First-principles data

Calculations on ScMgIr2 (Fm-3m) with r²SCAN yield an electronic density of states N(EF) with SO coupling of 0.41 per eV per atom and a spin-orbit-corrected cohesive energy E_coh of 5.36 eV/atom.